When the (11-20) face of NaLuSe2 [No. 166] (10.0 Å thick film) is calculated with DFT-r2SCAN, the E_vac − E_VBM is 4.92 eV.

We ran r²SCAN+rVV10 with HSE06 band edges on P-3m1 Sc2C(0001) on R-3m NaHF2(11-20) (remark: this method failed a lab check: a barrier's change between two metals on one substrate) and found that its n-SBH is 1.59 eV and its p-SBH is 7.82 eV.

When the (110) face of Gd3GaN [No. 221] is calculated with DFT-r2SCAN, the E_surf is 1.13 J/m2.

We ran DFT-r2SCAN on Sr3AlV2O9 [No. 164] and found that its Curie temp. is 268 K, its magnetic transition temperature (MFA) is 389 K, its asymptotic Curie temperature is 389 K and its magnon band width is 624 meV.

We ran DFT-PBEsol on Ag2B [Pnnm] and found that its density of states within about 0.2 eV of the Fermi energy is 0.422 states/eV per atom.

When Ba14Sn3As12 [No. 146] is calculated with r²SCAN+rVV10, the bulk modulus B is 36 GPa.

We ran DFT-r2SCAN on C14 Laves phase TiCr2 and found that its unscreened Drude plasma frequency ħω_p is 3.66 eV, its minimum unscreened plasma energy over polarizations is 3.46 eV, its first (lowest) plasmon energy is 10.12 eV, its −Re(ε)/Im(ε) at a wavelength of 633 nm is 0.00, its absorptance averaged over the solar spectrum in the opaque limit is 36 % and its visible light transmittance of a 10 nm film is 13 %.

We ran r²SCAN+rVV10 on CdAlSbTe [R3m] (at 300 K) and found that its 3rd-order/2nd-order force ratio in percent for thermal displacements with classical statistics is 20, its percentage of the inverse lifetime of heat-carrying phonons due to four-phonon collisions is 21 and its percent of lattice heat conduction due to interband phonon tunneling is 0.00.

We ran RPBE on the (111) face of VAs [No. 63] and found that its RPBE ΔE_ads(*H) is -0.08 eV, its RPBE ΔE_ads(*O) is -0.24 eV and its RPBE adsorption energy of H relative to that of O is 0.16 eV.

When La3ZnGa2 [P-3m1] is calculated with DFT-r2SCAN, the density of states at the Fermi level is 0.84 per eV per atom.

When P-1 HfZrO4(110) on Fm-3m Ir(111) is calculated with r²SCAN+rVV10 (remark: this method missed its lab check), the static εzz of the film (z along the normal) is 19.8.

We ran DFT-r2SCAN on Vac_Pd^{×} (next to 8 Pd and 4 Ti) in TiMnPd6 [No. 123] (32 atoms per supercell) and found that its density of states within about 0.4 eV of the Fermi energy is 0.660 states/eV per atom, its DOS spin polarization near EF is 0.27 %, its cell spin magnetic moment is 18.42 μ_B and its largest on-site spin moment is 4.216 μ_B.

We ran r²SCAN+rVV10 on amorphous Na4.7O63.9K5.3Ba3.1Al1.7P21.3 (remark: a learned potential made the glass; this method failed its lab check; its conductivities tend to be low) and found that its 100 K thermal conductivity by the Allen-Feldman (AF) method is 0.295 W/m-K, its 150 K thermal conductivity by the Allen-Feldman (AF) method is 0.353 W/m-K, its 200 K thermal conductivity by the Allen-Feldman (AF) method is 0.392 W/m-K, its 250 K thermal conductivity by the Allen-Feldman (AF) method is 0.421 W/m-K, its 400 K thermal conductivity by the Allen-Feldman (AF) method is 0.476 W/m-K and its 500 K thermal conductivity by the Allen-Feldman (AF) method is 0.497 W/m-K.

We ran DFT-PBEsol on Ta2NbVN4 [No. 99] (remark: not the ground state; doubtful) and found that its minimum optical phonon frequency ω_min at the Γ point (imaginary modes negative) is 59.51 cm⁻¹.

When KSrUBr6 [No. 163] is calculated with r²SCAN+U, the V/N is 40.1 A^3/atom.

When Cu2TiS4 [No. 74] is calculated with DFT-r2SCAN, the Vzz(Ti) is 5.12 ×10²¹ V/m², the asymmetry parameter η of the Ti EFG tensor is 0.48, the magnitude of e²qQ/h at the Ti site is 30.6 MHz and the Ti NQR frequency ν_NQR (highest line) is 6.40 MHz.

When Ta3As2 [P4/m] is calculated with DFT-r2SCAN, the density ρ is 13.52 g cm⁻³, the ⟨dNN⟩ is 2.609 angstrom, the lattice parameter a is 9.931 angstrom, the c is 3.452 angstrom and the average distance from the Ta site to its first coordination shell is 2.758 angstrom.

When Ta2NbMo3 [No. 123] is calculated with DFT-r2SCAN, the shear modulus is 79.3 GPa, the modulus of elasticity is 214 GPa, the Poisson ratio is 0.35, the density ρ is 12.3 g cm⁻³, the incompressibility K is 237 GPa and the universal anisotropy index A^U is 0.62.

We ran r²SCAN+U shifted to the HSE06 gap on Y2MgVO6 [No. 12] and found that its refractive index in the long-wavelength limit is 2.06, its electronic contribution to the dielectric constant is 4.24, its 589 nm refractive index is 2.11, its zero-frequency electronic birefringence Δn(0) is 0.098, its birefringence (λ = 589 nm) is 0.114 and its Abbe number is 31.

We ran r²SCAN+rVV10 on AgTe2 [No. 58] and found that its dip position in the reflection spectrum is 720 nm and its reflectance at the dip minimum is 33 %.

When amorphous Ni50Ti28N22 is calculated with DFT-r2SCAN (remark: a learned potential made the glass; the alloy has partly unmixed; some cells are partly ordered; this method failed its lab check), the thermal conductivity (electron + phonon) at 100 K is 1.73 W/m-K, the thermal conductivity (electron + phonon) at 150 K is 2.48 W/m-K, the thermal conductivity (electron + phonon) at 200 K is 3.16 W/m-K, the thermal conductivity (electron + phonon) at 250 K is 3.80 W/m-K, the thermal conductivity (electron + phonon) at 400 K is 5.68 W/m-K and the thermal conductivity (electron + phonon) at 500 K is 6.92 W/m-K.

We ran r²SCAN+rVV10 on ZrTe4 [No. 124] and found that its reflectance at a wavelength of 450 nm is 44 %, its reflectance at a wavelength of 550 nm is 42 %, its reflectance at a wavelength of 633 nm is 38 % and its reflectance at a wavelength of 650 nm is 37 %.

We ran DFT-r2SCAN on NbPdCu [No. 187] and found that its CIELAB lightness is 79, its a* is 0.00, its b* is -6 and its CIE 1976 a,b chroma is 6.

When Be_B in quartz-type BAsO4 [No. 152] is calculated with r²SCAN with HSE06 band edges (remark: further charges may be stable), the N_unpaired (q = 0) is 1 and the N_unpaired (q = -1) is 0.00.

When C5H6N4OS [C2/c] is calculated with r²SCAN+rVV10, the calculated E_gap is 2.59 eV.

We ran DFT-r2SCAN on LaNi3Pd2 [No. 191] and found that its formation energy is -0.36 eV/atom.

We ran DFT-r2SCAN on Ag2GaSbS4 [No. 31] and found that its calculated minimum vertical gap between the valence and conduction bands is 1.65 eV and its calculated band gap with SOC is 1.44 eV.

We ran r²SCAN+rVV10 on Ca3BiP [No. 62] and found that its Ca root mean square displacement (1D RMSD) at 0 K is 0.059 angstrom, its Bi root mean square displacement (1D RMSD) at 0 K is 0.040 angstrom and its P root mean square displacement (1D RMSD) at 0 K is 0.052 angstrom.

We ran r²SCAN+rVV10 on Rh(111) on Al2O3(11−20) (corundum structure) (remark: this method failed a lab check: a work of adhesion's change between two substrates) and found that its interfacial cleavage energy is 1.78 J/m2, its work of adhesion Wad (at most 2γ_metal) is 1.78 J/m2 and its angle of contact is 110 degrees.

We ran DFT-r2SCAN on Sc3Hf2TiC4 [No. 12] and found that its formation energy is -0.81 eV/atom.

When MgZrIr2 [No. 225] is calculated with DFT-r2SCAN, the Fermi-level DOS projected onto Zr 4d orbitals (per eV per Zr atom) is 0.044 and the Fermi-level DOS projected onto Ir 5d orbitals (per eV per Ir atom) is 0.093.

When NaWCl6 [No. 15] is calculated with r²SCAN+U+rVV10 shifted to the HSE06 gap, the calculated absorption onset energy minus bandgap is 0.91 eV, the threshold energy for direct absorption of 10 per micrometer is 2.49 eV, the α_direct at λ = 589 nm is 0.11 per μm and the limiting efficiency of a 0.5-micrometre-thick solar cell based on the direct absorption spectrum is 13.5 %.